In3O7V in R3m
functional: PET-MAD-S 1.6+D3(BJ) (machine-learned potential)
cell volume V (hexagonal axes): 482.0 Å³
number of atoms in the cell: 33

ordered BaS0.5Te0.5 in P4/mmm
functional: PBEsol
unit cell volume (4 atoms): 149.2 Å³

Co2Mo2Nb3 in R-3m
functional: PBEsol
cell volume V (hexagonal axes, Z = 3): 310.9 Å³

Ac3Fe4O12Sr in Amm2
functional: r²SCAN+U
volume of the unit cell: 496.0 Å³
number of formula units Z: 2

ordered Mg0.25Cd0.25Hg0.5Se in Fmm2
functional: HSE06
unit cell volume: 913.9 Å³
number of atoms in the cell: 32
volume per atom: 28.56 Å³

Ca2CuN2Pd in Pmmm
functional: PBEsol
remark: doubtful: it relaxed to a cell whose proportions differ from the given one's by over 8%
volume of the unit cell: 93.15 Å³
number of formula units Z: 1

Ga2Pt2Y in P4/nmm
functional: SevenNet-0 (machine-learned potential)
cell volume V (Z = 2): 187.5 Å³

Mn2PAs in Pmn21
functional: PBEsol
unit cell volume: 100.0 Å³
number of atoms in the cell: 8

manganese metal in Im-3m
functional: PBE
unit cell volume: 21.41 Å³
number of atoms in the cell: 2

AsCa2MgSb in Cmc21
functional: PET-OMat-S (machine-learned potential)
unit cell volume: 566.4 Å³
number of formula units Z: 4

C3Ta2Zr in P-3m1
functional: r2SCAN
unit-cell volume: 70.08 Å³
number of atoms in the cell: 6
volume per atom: 11.68 Å³

AuLiNb in Cmme
functional: PBEsol
conventional cell volume (Z = 4): 197.9 Å³

SeTeZr in R3m
functional: PBE+D3(BJ)
volume of the unit cell (hexagonal axes, 9 atoms): 243.3 Å³

ordered NaSbSe0.5S1.5 in Pm
functional: PET-OMAD-S (machine-learned potential)
volume of the conventional unit cell: 185.0 Å³
number of atoms in the cell: 8

Al2HgO4 in Fd-3m
functional: HSE06
cell volume V (56 atoms): 602.0 Å³
volume per atom: 10.75 Å³

S3Sb4Te3 in C2/m
functional: PET-OMat-S (machine-learned potential)
remark: doubtful: it relaxed to a cell whose proportions differ from the given one's by over 8%
volume of the unit cell: 635.0 Å³
number of formula units Z: 2

MnCrF7 in P-1
functional: r²SCAN+U+rVV10
unit cell volume (18 atoms): 203.2 Å³
volume per atom: 11.29 Å³

B2N4PSb3 in I-4m2
functional: rMS-RPBEl
unit cell volume (Z = 2): 277.6 Å³

AlSnTi6 in P4/mmm
functional: optB88-vdW
unit cell volume (Z = 1): 136.9 Å³

Cd3AsCl3 in Pm
functional: PET-OMAD-S (machine-learned potential)
unit cell volume (7 atoms): 217.0 Å³

BN2Sc in C2/m
functional: LDA
volume of the conventional unit cell (Z = 4): 140.2 Å³

BiGdO4 in P21/c
functional: r2SCAN
cell volume: 330.5 Å³
number of formula units Z: 4

Ge2Si in P-6m2
functional: PET-MAD-S 1.6 (machine-learned potential)
volume of the conventional unit cell: 262.5 Å³
number of atoms in the cell: 12

PoSe2 in C2/m
functional: r²SCAN+D4
volume of the unit cell: 178.2 Å³
number of atoms in the cell: 6

BaZn in P4/mmm
functional: MS2
unit cell volume: 66.52 Å³
number of atoms in the cell: 2

SrGaPO in P3m1
functional: PBEsol
unit-cell volume (4 atoms): 77.29 Å³

AsBiHf2Sc2 in Imma
functional: r2SCAN
unit cell volume: 527.1 Å³
number of atoms in the cell: 24

potassium metathiosilicate in C2/m
functional: PBEsol
volume of the unit cell (24 atoms): 641.9 Å³

Nb3VCr2Co2 in Pmm2
functional: r2SCAN
cell volume (Z = 1): 109.8 Å³

As2CdSn2 in R-3m
functional: PBEsol
cell volume V (hexagonal axes): 359.4 Å³
number of formula units Z: 3

BaCuIr2 in R3m
functional: MACE-MPA-0 (machine-learned potential)
unit cell volume (hexagonal axes): 282.5 Å³
number of atoms in the cell: 12
volume per atom: 23.54 Å³

Bi2Cd3MgSb2Sr2 in Cm
functional: HSE06
cell volume: 630.8 Å³
number of formula units Z: 2